First-principles data

r2SCAN+rVV10 gives magnesium scandium sulfide thiospinel a bulk elastic modulus of 78 GPa.
PET-OMAD-S (machine-learned potential) gives Ga2Al5P4Bi3 (R3m) a bulk elastic modulus of 59 GPa.